| formula | space group | system | functional | result |
|---|---|---|---|---|
| Ta2NbW5 | Fmmm | - | hybrid DFT (HSE06) | computed band gap 0.00 eV |
| MnMoC | Pmn21, #31 | double counting: fixed, bands: r2scan, kelvin: 600 | r²SCAN+DMFT at 600 K with a fixed double counting, paramagnetic | charge gap of the paramagnetic DMFT solution 0.0 eV; DMFT persistent local moment 1.58 μB; DMFT instantaneous local magnetic moment 2.48 μB |
| La4N2Se2S | C2/m, #12 | (010) slab, La4N2Se2S termination above La4N2Se2S, from the bulk band edges | DFT (r2SCAN) | surface electron affinity (EA) 2.48 eV |
| Al2CuNiZn2Ti2 | P-4m2, #115 | - | LAK | density of states within about 0.2 eV of the Fermi energy 0.474 states/eV per atom |
| strontium zirconate (001) (Pnma) covered by lanthanum rhodate (001) (Pnma) | - | - | r²SCAN+rVV10 with HSE06 band edges | valence band offset of the film with respect to the substrate 1.76 eV; conduction band offset of the film with respect to the substrate -1.40 eV |
| Al4Ni16NbTa3 | P-43m, #215 | - | DFT (r2SCAN) | heat of formation -0.32 eV atom⁻¹ |
| GaMg | Cmcm, #63 | - | DFT (r2SCAN) | ρλ along the worst axis 20.1 ×10⁻¹⁶ Ω m² |
| Y2SnC | R-3m | 119Sn Mössbauer spectrum | DFT (r2SCAN) | Sn isomer shift δ (vs. CaSnO3 or SnO2) 2.27 mm/s; QS(Sn) 3.37 mm/s; electric field gradient (EFG) Vzz at tin nuclei -40.6 ×10²¹ V/m²; asymmetry parameter η of the Sn EFG tensor 0.00 |
| F-43m CdSe(111)A on R-3m Bi2Te2S(0001) | - | - | r²SCAN+rVV10 | work per unit area to separate the interface into two free surfaces 0.35 J m⁻²; minimum distance across the interface d_min 3.22 Å |
| zinc sulfide (110) (F-43m) with a silver(111) (Fm-3m) overlayer, fit 3 | - | - | r²SCAN+rVV10 | minimum distance across the interface d_min 2.51 Å; dipole-induced potential shift at the interface -0.422 eV |
| In0.875Ga0.125As/AlAs0.3125Sb0.6875 heterostructure, coherently strained to (001)-oriented AlAs0.3125Sb0.6875 | - | - | HSE06 + SOC | conduction band offset of the second layer with respect to the first layer 1.204 eV; valence band offset of the first layer with respect to the second layer -0.057 eV; computed band gap of the first layer 0.348 eV; computed band gap of the second layer 1.495 eV |
| ZnPt2Pd | P4/mmm, #123 | - | DFT (r2SCAN) | average volume per atom 14.7 Å3/atom |
| ScZr | Pmma, #51 | (1,1) superlattice | hybrid DFT (HSE06) | average volume per atom 24.0 Å3/atom |
| Al4Se4BrClI2 | P1, #1 | - | MACE-MPA-0+D3(BJ) (machine-learned potential) | average volume per atom 29.2 Å3/atom |
| γ-lithium metaborate | - | - | DFT (r2SCAN) | frequency of the highest polar LO mode 1211 cm^-1 |
| indium monoxide | I4/mmm, #139 | - | AMSET without the carriers' screening of phonons (r²SCAN's bands fitted to HSE06's, with spin-orbit coupling) | POP share of the total hole scattering rate at 600 K (pure crystal) 95 %; p-type power factor anisotropy at 600 K (AMSET, best-axis peak over worst-axis value at the same doping) 12.5; peak thermoelectric power factor (PF) for holes along the most favorable axis calculated with AMSET at 600 K 23.0 μW/(cm K²); σ (p = 10¹⁹ cm⁻³, 600 K, AMSET) 25 S/cm; AMSET carrier mobility at a p-type doping level of 10¹⁹ cm⁻³ and T = 600 K 16 cm2/V·s |